Calculated properties

Formula; Symmetry; Theory; Result
triclinic NiCo2Mn3(PO4)6; P1, triclinic; r²SCAN+U; "elastic constant (C44) 70.7 GPa; elastic constant (C55) 68.0 GPa; elastic constant (C66) 67.0 GPa; elastic constant (C14) 4.3 GPa; elastic constant (C15) 0.4 GPa; elastic constant (C16) 4.2 GPa"
rhombohedral TiP2Se6; R3, rhombohedral; r²SCAN+rVV10 and r²SCAN; elastic constant (C15) 2.4 GPa
monoclinic Sc2Pt3Cu2; C2/m, monoclinic; r²SCAN; elastic constant (C46) 19.8 GPa
Ca3P3N7; P2/c; r²SCAN; elastic constant (C46) -16.4 GPa
Mg4AlSn; P4/mmm; r²SCAN; "elastic constant (C11) 75.0 GPa; elastic constant (C12) 24.0 GPa; elastic constant (C13) 30.8 GPa; elastic constant (C33) 69.9 GPa; elastic constant (C44) 32.1 GPa; elastic constant (C66) 23.0 GPa"
triclinic barium ethanedioate; P-1, triclinic; r²SCAN; "elastic constant (C44) 30.1 GPa; elastic constant (C55) 22.3 GPa; elastic constant (C66) 23.6 GPa; elastic constant (C14) -7.0 GPa; elastic constant (C15) -11.6 GPa; elastic constant (C16) -10.4 GPa"
La11Y5O24; C2; r²SCAN; elastic constant (C46) -0.4 GPa
orthorhombic SrPt2Al5; Immm, orthorhombic; r²SCAN; "elastic constant (C11) 153 GPa; elastic constant (C12) 64.7 GPa; elastic constant (C13) 39.7 GPa; elastic constant (C22) 174 GPa; elastic constant (C23) 58.7 GPa; elastic constant (C33) 145 GPa"
Ba9Ge4O; I4/m; r²SCAN; elastic constant (C16) 1.6 GPa
orthorhombic AgPdAuO4; Imma, orthorhombic; r²SCAN; "elastic constant (C44) 38.3 GPa; elastic constant (C55) 8.5 GPa; elastic constant (C66) 8.1 GPa"
triclinic C9H5N3S; P-1, triclinic; r²SCAN+rVV10; "elastic constant (C45) 3.5 GPa; elastic constant (C46) 3.1 GPa; elastic constant (C56) 2.5 GPa"
monoclinic chromium difluoride dioxide; P21/c, monoclinic; r²SCAN+rVV10; elastic constant (C46) 0.1 GPa